Computed values

Task: estimate the hybrid DFT (HSE06) result for a vacancy of O next to a vacancy of Si in alpha-quartz SiO2 [P3221] (remark: a lower state of v_O–v_Si(+2) may be missing; v_O–v_Si(+2) may not be converged).
Answer: complex binding energy (V_O[2+] + V_Si[0] ⇌ (V_O–V_Si)[2+], energy released on pairing) 3.62 eV

Q: What does hybrid DFT (HSE06) give for Mg2 Mn2 Se1 Te3 [#115] (on the lattice of Mg2Zn2SeTe3)?
A: The lowest zone-centre optic mode frequency (negative when imaginary) is 37.24 1/cm.

Task: estimate the DFT (r2SCAN) result for Gd2 O1 S2 [#14] (at 300 K).
Answer: third- to second-order force ratio F_3/F_2 in percent at classical thermal displacements 15, percentage contribution of four-phonon processes to the scattering of heat-carrying phonons 4 and tunnelling contribution as a percentage of thermal conductivity 6

Task: estimate the r²SCAN+rVV10 with HSE06 band edges result for Li on Hg's site in Ag2HgI4 [P-42m] (in equilibrium with the phases into which the crystal would decompose) (remark: further charges may be stable).
Answer: ΔH_f (E_F = E_VBM + E_g/2) 0.36 eV

Q: What does DFT (r2SCAN) give for As1 Cu2 Sb1 Sr1 [#129]?
A: The copper 3d occupation number per atom is 9.8, the copper 3d band centre (filled states only, Fermi level at zero) is -3.16 eV, the antimony 5s occupation number per atom is 1.7, the antimony 5s band centre (filled states only, Fermi level at zero) is -9.73 eV, the antimony 5p occupation number per atom is 4.4 and the antimony 5p band centre (filled states only, Fermi level at zero) is -2.95 eV.

Task: estimate the hybrid DFT (HSE06) result for As3 Ga5 In2 Sb4 [#8].
Answer: ΔH_f -0.3 eV atom⁻¹

Q: What does DFT (r2SCAN) give for Ba2 In6 Pt1 Rh1 [#71]?
A: The average net Bader charge per Ba atom is 1.12 e, the average net Bader charge per Rh atom is -0.98 e, the average net Bader charge per Pt atom is -1.35 e and the average net Bader charge per In atom is 0.01 e.

Q: What does DFT (PBEsol) give for Mg1 Sn8 [#139]?
A: The compression modulus is 53 GPa.

Task: estimate the DFT (r2SCAN) result for Ta4Co5As5 [I-4].
Answer: Pugh's ductility index (B/G) 1.97, longitudinal acoustic velocity 5.33 km s⁻¹, sound velocity v_T (shear mode) 2.93 km s⁻¹, Debye sound velocity v_D 3.27 km s⁻¹, characteristic Debye temperature Θ 388 K and minimum lattice thermal conductivity 0.99 W/(m·K)

Q: What does r²SCAN+rVV10 give for VTe [P4/nmm] (at 600 K)?
A: The phononic part of the thermal conductivity for heat flow along the crystallographic a axis is 5.8 W/(m·K), the b-axis lattice thermal conductivity is 5.8 W/(m·K) and the LTC along the c-axis is 0.98 W/(m·K).

Q: What does DFT (r2SCAN) give for Al2 Ga2 Mg7 [#12]?
A: The width of the hyperbolic region is 0.00 eV and the mean ε2 over 800–2500 nm (interband only, no Drude term) is 81.

Q: What does r²SCAN+rVV10 give for H1 K1 Se1 [#160]?
A: The density of states effective mass for electrons is 0.34 mₑ, the conduction band effective density of states N_c at 300 K is 5e+18 cm⁻³, the ΔE to next CB is 2.52 eV, the effective mass of holes is 1.5 mₑ, the valence-band density-of-states effective mass is 2.5 mₑ and the VB effective density of states at 300 K is 9.7e+19 cm⁻³.